Calculated properties

With DFT (r2SCAN), we obtain for Ga6Ir5Rh (space group Cmmm) a worst-axis ρ_0λ of 18.2 ×10⁻¹⁶ Ω m².
Calculations on MgCa4 (space group I4/m) with MEAM (force field) (remark: without LO-TO splitting) yield a highest phonon wavenumber at q = 0 (without LO–TO splitting) of 174 cm-1.